Task: estimate the PBEsol+DMFT result for Ir2Ni (P-3m1, no. 164) (+2% uniaxial strain along [11-20]).
Answer: largest long-lived d-shell local moment in the paramagnetic state 0.171 μB, max. instantaneous d moment 1.054 μB and m*/m_band 1.287

Task: estimate the PBEsol+DMFT result for the (100) BaRuP surface (P4/nmm, no. 129) (4.0 Å film).
Answer: largest long-lived d-shell local moment in the paramagnetic state 0.159 μB, max. instantaneous d moment 1.426 μB and m*/m_band 1.105

Task: estimate the PBEsol+DMFT result for Fe3CoNi4 (P4/mmm, no. 123).
Answer: largest long-lived d-shell local moment in the paramagnetic state 2.096 μB and max. instantaneous d moment 2.516 μB

Task: estimate the PBEsol+DMFT result for CoC4N2H4Cl2 (Cmmm, no. 65).
Answer: largest long-lived d-shell local moment in the paramagnetic state 2.846 μB and max. instantaneous d moment 2.880 μB

Task: estimate the PBEsol+DMFT result for ZrMoS3Te (P3m1, no. 156).
Answer: largest long-lived d-shell local moment in the paramagnetic state 0.470 μB, max. instantaneous d moment 1.922 μB and m*/m_band 1.196

Q: What does PBEsol+DMFT give for Ag6Ni2RhAu3 (Cmmm, no. 65)?
A: The largest long-lived d-shell local moment in the paramagnetic state is 0.640 μB and the max. instantaneous d moment is 1.151 μB.

Q: What does PBEsol+DMFT give for CrRhNi6 (P4/mmm, no. 123)?
A: The largest long-lived d-shell local moment in the paramagnetic state is 2.118 μB, the max. instantaneous d moment is 2.853 μB and the m*/m_band is 2.312.

Task: estimate the PBEsol+DMFT result for the (010) surface of NbPtSi (Pnma) (9.5 Å film).
Answer: largest long-lived d-shell local moment in the paramagnetic state 0.306 μB, max. instantaneous d moment 1.775 μB and m*/m_band 1.133

Task: estimate the PBEsol+DMFT result for a neutral N-on-Sn antisite in Fe2CoSnN (P4/mmm) (30-atom cell).
Answer: largest long-lived d-shell local moment in the paramagnetic state 1.246 μB and max. instantaneous d moment 2.163 μB

Task: estimate the PBEsol+DMFT result for Ba2TiTaO6 (Fm-3m, no. 225) (at 4.5 GPa).
Answer: largest long-lived d-shell local moment in the paramagnetic state 0.312 μB, max. instantaneous d moment 1.302 μB and m*/m_band 1.483

Task: estimate the PBEsol+DMFT result for a neutral Pt vacancy (site 1 of 4) in ScFe2Pt9 (P4/mmm) (24-atom cell) (remark: not the ground state).
Answer: largest long-lived d-shell local moment in the paramagnetic state 2.878 μB and max. instantaneous d moment 3.016 μB

Q: What does PBEsol+DMFT give for Ru2PtAl3 (P4/mmm, no. 123) (at 10 GPa)?
A: The largest long-lived d-shell local moment in the paramagnetic state is 0.062 μB, the max. instantaneous d moment is 1.339 μB and the m*/m_band is 1.088.

Q: What does PBEsol+DMFT give for a S-on-N substitution (5-fold site) in BaCaCoN2 (C2/m, no. 12) (25% S)?
A: The largest long-lived d-shell local moment in the paramagnetic state is 1.054 μB and the max. instantaneous d moment is 1.635 μB.

Q: What does PBEsol+DMFT give for TiPS (P4/nmm)?
A: The largest long-lived d-shell local moment in the paramagnetic state is 0.120 μB, the max. instantaneous d moment is 1.548 μB and the m*/m_band is 1.142.

Task: estimate the PBEsol+DMFT result for FeIrCuZn (F-43m, no. 216).
Answer: largest long-lived d-shell local moment in the paramagnetic state 2.515 μB and max. instantaneous d moment 2.722 μB

Task: estimate the PBEsol+DMFT result for MnSnS3 (P21/m).
Answer: largest long-lived d-shell local moment in the paramagnetic state 4.324 μB and max. instantaneous d moment 4.389 μB

Q: What does PBEsol+DMFT give for the (110) ScInMnSe3 surface (Cmcm, no. 63) (7.4 Å film) (remark: not the ground state)?
A: The largest long-lived d-shell local moment in the paramagnetic state is 4.270 μB and the max. instantaneous d moment is 4.335 μB.

Task: estimate the PBEsol+DMFT result for LaCu3O4 (Pm-3n, no. 223) (at 12 GPa).
Answer: largest long-lived d-shell local moment in the paramagnetic state 0.143 μB, max. instantaneous d moment 0.646 μB and m*/m_band 1.337

Q: What does PBEsol+DMFT give for Br substituting for S in Ti2InS (R-3m) (25% Br)?
A: The largest long-lived d-shell local moment in the paramagnetic state is 0.240 μB and the max. instantaneous d moment is 1.705 μB.